First-principles data

[PBEsol] indium oxide in C2/m, #12: cell volume V = 367.5 Å³, number of atoms in the cell = 30
[HSE06] Ta5VCr2 in I4/mmm, #139: cell volume V = 253.6 Å³, number of atoms in the cell = 16, volume per atom = 15.85 Å³
[PBEsol] Ir4Ni in I4/m, #87: cell volume V (Z = 2) = 134.0 Å³
[rigid-ion Morse (force field)] beta-cristobalite SiO2 in I-42d (remark: doubtful): cell volume V = 204.1 Å³, number of formula units Z = 4
[PBE+U] Ni2ReO6 in P4_2/mnm, #136: cell volume V = 193.7 Å³, number of atoms in the cell = 18
[r2SCAN] Na4SeO5 in P-1, #2: cell volume V (Z = 4) = 483.2 Å³, volume per atom = 12.08 Å³
[r2SCAN] PrGdCu2O2Se2 in P4mm, #99: cell volume V (8 atoms) = 138.2 Å³
[MACE-MPA-0 (machine-learned potential)] Ca2GeS4 in P21/m: cell volume V = 328.6 Å³, number of formula units Z = 2, volume per atom = 23.47 Å³
[r²SCAN+rVV10] AlGeAsO6 in P4_2nm, #102: cell volume V = 161.6 Å³, number of atoms in the cell = 18
[r²SCAN+D3(BJ)] CaH2S2 in P-3m1, #164: cell volume V (Z = 1) = 94.59 Å³, volume per atom = 18.92 Å³
[LDA] Cd3Hg2STe4 in Cm, #8: cell volume V = 633.0 Å³, number of formula units Z = 2
[PBEsol] Fe2Pt3Ni3 in Cm, #8: cell volume V (Z = 2) = 202.7 Å³, volume per atom = 12.67 Å³
[optPBE-vdW] VCu in P2_1/m, #11: cell volume V (4 atoms) = 50.88 Å³, volume per atom = 12.72 Å³
[PBE+D3(BJ)] SnSTe in Pm, #6: cell volume V (Z = 4) = 317.3 Å³
[HSEsol+SOC] Ti4GaSi in I422, #97: cell volume V = 185.6 Å³, number of atoms in the cell = 12
[r²SCANh] Y2O2Se in I4/mmm: cell volume V = 175.7 Å³, number of atoms in the cell = 10
[PBEsol] CaIr2Ge2 in Fmmm, #69: cell volume V (Z = 4) = 353.4 Å³
[HSEsol] Sr2Cu2CoO2S2 in I4/mmm, #139: cell volume V = 271.8 Å³, number of atoms in the cell = 18, volume per atom = 15.10 Å³
[LDA] C5FeS5 in C2/c, #15: cell volume V = 881.4 Å³, number of atoms in the cell = 44
[r2SCAN] Y3Pd12Bi in P4/mmm: cell volume V = 275.2 Å³, number of atoms in the cell = 16
[SevenNet-l3i5 (machine-learned potential)] NaEuTl2 in P4/mmm: cell volume V = 119.5 Å³, number of formula units Z = 1
[r2SCAN] Ca5Si2O8(CO3) in P2_1/c, #14: cell volume V = 969.8 Å³, number of atoms in the cell = 76, volume per atom = 12.76 Å³
[HSE06+D3] Zr2SnS6 in P-3m1, #164: cell volume V = 209.4 Å³, number of formula units Z = 1
[r2SCAN] ZrPt2In in Pm-3m, #221: cell volume V = 296.1 Å³, number of formula units Z = 4
[PET-OMat-S (machine-learned potential)] famatinite-type InGa3P4 in I-42m, #121: cell volume V = 354.6 Å³, number of formula units Z = 2
[r2SCAN] Sc4TeS2 in R-3m: cell volume V (hexagonal axes) = 443.9 Å³, number of formula units Z = 3
[r2SCAN] CuV2O6 in P-1: cell volume V = 110.5 Å³, number of formula units Z = 1
[vdW-DF3-opt1] Ir3NiSi2 in P-4m2, #115: cell volume V (Z = 1) = 85.33 Å³
[PBEsol] ordered Cd0.25Zn0.75O in P-4m2, #115: cell volume V (8 atoms) = 102.1 Å³
[PET-OMat-S (machine-learned potential)] AgCuAl3 in P3m1, #156: cell volume V = 82.81 Å³, number of atoms in the cell = 5
[PET-OMat-S (machine-learned potential)] Ba2GaTaO6 in P4/mmm, #123: cell volume V = 137.7 Å³, number of atoms in the cell = 10
[PET-MAD-S 1.6 (machine-learned potential)] CdMg3SeTe2S in Pmm2, #25: cell volume V = 233.9 Å³, number of formula units Z = 1